## C10H2CuF12O4 [P-1], under 4 GPa
optB86b-vdW+U+SOC results
largest spin moment on one atom: 0.653 μB
largest orbital moment on one atom, in size: 0.035 μB

## PbPr2Sc2O7 [I4/mmm], at 6 GPa
HSE06 hybrid DFT results
largest spin moment on one atom: 1.900 μB

## KCoO2 [P4/nmm], biaxial ε∥ = +1%, (001) plane
HSE06 hybrid DFT results
remark: not the ground state
largest spin moment on one atom: 2.919 μB
energy relative to the unstrained cell: 1.685 meV/atom
mean in-plane stress, positive in tension: 1.846 GPa

## AgMn2TlTe4 [I-42m]
mBJ results
largest spin moment on one atom: 4.183 μB

## DyPd2Sn [Fm-3m], In substituting for Sn, 1 in 8
GGA-PBEsol results
largest spin moment on one atom: 4.747 μB

## GdP5 [P21/m], (001) facet, 15.5-Å-thick slab
HSE06 hybrid DFT results
largest spin moment on one atom: 7.074 μB

## CrP2Se6 [R3], biaxial ε∥ = +3%, (0001) plane
HSE06 hybrid DFT results
largest spin moment on one atom: 3.093 μB

## corundum-type vanadium sesquioxide [R-3c]
HSE06 hybrid DFT results
largest spin moment on one atom: 1.897 μB
measured: ordered moment = 1.2 μB (for V)

## MnGa2S2O2 [C2]
EV93 results
remark: not the ground state
largest spin moment on one atom: 4.415 μB

## MnC18N5H16O4 [P-1], ε_[001] = +4.5%, uniaxial
rVV10 results
largest spin moment on one atom: 3.204 μB
energy relative to the unstrained cell: 1.661 meV/atom
uniaxial stress, positive in tension: 0.996 GPa

## InGeCrF6 [P3]
r²SCAN+rVV10 results
remark: doubtful
largest spin moment on one atom: 2.514 μB

## Ba2NiF6, (0001)-cut slab, with a thickness of about 9 Å, orientation given in the ordered crystal's own axes
HISS results
largest spin moment on one atom: 1.794 μB

## Cs2IrOCl5 [Cmcm]
r²SCAN+D3(BJ) results
largest spin moment on one atom: 0.832 μB

## CsCdVCl6 [P312]
r²SCAN+D3(BJ) results
largest spin moment on one atom: 1.856 μB

## InFeGaF6 [C2], spins up-up-down-down
PBEsol+U results
largest spin moment on one atom: 3.458 μB
energy relative to the parallel start: -0.121 meV per Fe atom

## FeBi2F8 [C2/m], (100) facet, 9.3-Å-thick slab
r²SCAN+rVV10 results
largest spin moment on one atom: 3.375 μB

## NbCoSe2 [P-4m2], +2.4% biaxial strain in the (001) plane
HSEsol results
largest spin moment on one atom: 1.876 μB